Computed values

| crystal | symmetry | functional | result |
|---|---|---|---|
| Co6FeMn | P4/mmm | WC | net magnetic moment per formula unit 13.11 μB |
| Fe2SrO4 | Ama2 | PBE+U | total spin moment 0.00 μB per formula unit |